Simulation summary

We ran r2SCAN+U on Ba2Nd2Cu2Ti2O11 in P4/mmm and found that its 5p orbital population per Ba atom (occupied states) is 5.9, its barium 5p band centre (filled states only, valence band top at zero) is -11.11 eV, its 5d orbital population per Nd atom (occupied states) is 1.2, its neodymium 5d band centre (filled states only, valence band top at zero) is -3.11 eV, its 3d orbital population per Cu atom (occupied states) is 9.2 and its copper 3d band centre (filled states only, valence band top at zero) is -3.65 eV.
When BiScO3/KNbO3 on GdScO3(001) is calculated with a dielectric-dependent hybrid with spin–orbit coupling, the valence band lineup (first layer measured from the second layer) is 0.714 eV, the computed band gap of the first layer is 3.573 eV and the computed band gap of the second layer is 2.932 eV.
We ran hybrid DFT (HSE06) on Ce3Pr5N8 in R-3m (remark: 4f moments left out) and found that its size of the largest magnetic moment inside any cerium atomic sphere is 0.85 μB.
We ran hybrid DFT (HSE06) on Sr3Al2O6 in I4/mmm and found that its computed Eg is 3.64 eV. Measurements on Sr3Al2O6 (Pa-3) find a band gap of 6.3 eV.